HSE06 hybrid DFT gives SrZnSn2O6 (R3) a magnetic moment of 0.00 μB/formula unit.

DFT (PBE) gives CsF₆Pb₂Tl (Fm3̄m, #225) a total magnetic moment of 0.00 μB/formula unit.

r2SCAN meta-GGA gives MgNb₃Ru₄ (Im3̄m, #229) a total magnetic moment of 0.00 μB/formula unit.

r2SCAN meta-GGA gives B₂GaMn₅ (I4/mcm, #140) a total spin moment per formula unit of 10.30 μB.

r2SCAN meta-GGA predicts that KCuMnSe3 (P21/m) (remark: the magnetic order is undecided) has a magnetic moment per formula unit of 3.15 μB.

r2SCAN meta-GGA predicts that Li₆MnN₄ (P4̄3m, #215) has a magnetic moment of 1.00 μB per formula unit.

r2SCAN meta-GGA gives Mg₂₇PoSe₂₆ (Fm3̄m, #225) a magnetic moment of 0.00 μB/formula unit.

r2SCAN meta-GGA predicts that MnNi₂ (Immm, #71) has a magnetic moment of 0.00 μB/formula unit.

r2SCAN meta-GGA predicts that AgAuSe (Cmcm, #63) has a total spin moment of 0.00 μB/formula unit.

DFT-LDA predicts that CoFe₆Mn (I4/mmm, #139) (remark: another spin order may be lower) has a total magnetic moment per formula unit of 17.87 μB.

HSE06 hybrid DFT predicts that AsCu₂Rb (I4₁/amd, #141) has a total spin moment per formula unit of 0.00 μB.

r2SCAN+rVV10 predicts that La₂Sn (I4/mmm, #139) has a magnetic moment per formula unit of 0.00 μB.

r2SCAN meta-GGA predicts that Ag2Zn2SiO5 (P21) has a magnetic moment per formula unit of 0.00 μB.

r2SCAN+U predicts that F₆MnV (P1̄, #2) has a magnetic moment per formula unit of 6.0 μB.

r2SCAN+D4 gives lithium phosphate monobasic (LiH₂PO₄) (C2, #5) a total magnetic moment of 0.00 μB per formula unit.

r2SCAN+U+rVV10 gives Mo₂O₈W (C2/m, #12) a magnetic moment of 0.00 μB per formula unit.

r2SCAN+rVV10 predicts that Lu₃MgN (Pm3̄m, #221) has a total moment μ_tot of 0.00 μB per formula unit.

r2SCAN+rVV10 predicts that MnNi₂P₂ (I4/mmm, #139) has a net magnetic moment of 0.00 μB per formula unit.

r2SCANh predicts that MgO₄₀Sn₁₆Zn₇ (Fmm2, #42) has a magnetic moment of 0.00 μB/formula unit.

BLYP gives CGa₂Ti₆ (Fm3̄m, #225) a total magnetic moment of 0.00 μB per formula unit.

r2SCAN meta-GGA predicts that As₂Na₂OTi₂ (I4/mmm, #139) has a net magnetic moment of 0.00 μB/formula unit.

r2SCAN+U predicts that LaNaNiO₆Ru (C2/c, #15) (remark: the magnetic order is undecided) has a total magnetic moment of 4.0 μB per formula unit.

r2SCAN meta-GGA predicts that HfTaW₄ (F4̄3m, #216) has a net moment of 0.00 μB/formula unit.

r2SCAN+rVV10 predicts that LiNa₃O₅Te (P1̄, #2) has a magnetic moment per formula unit of 0.00 μB.

HISS predicts that Ag₄V (C2/m, #12) has a net magnetic moment of 0.00 μB/formula unit.

HSEsol gives gallium monosulfide (GaS) (R3̄m, #166) a net moment of 0.00 μB/formula unit.

MS-PBEl predicts that Ce₃La₃MgSn (P4̄m2, #115) (remark: another spin order may be lower) has a total spin moment of 4.39 μB/formula unit.

r2SCAN meta-GGA gives σ-Ni2P2O7 (P21/c) a magnetic moment of 0.00 μB/formula unit.

DFT (PBEsol) predicts that V2NbCo3 (P4/mmm) (remark: another spin order may be lower) has a net moment of 2.67 μB/formula unit.

r2SCAN meta-GGA gives thallium(I) orthovanadate (Tl₃VO₄) (I4̄2m, #121) a total magnetic moment per formula unit of 0.00 μB.

r2SCANh predicts that Ca₈In₂O₁₁ (Cmcm, #63) has a magnetic moment of 0.00 μB/formula unit.

HSE06+D3 predicts that NaGeSiN3 (Cm) has a total moment μ_tot of 0.00 μB per formula unit.